Simulation summary

We ran HSE06 on Ba2RuRhPb2 (P-4m2) and found that its atomic volume is 30 Å3/atom.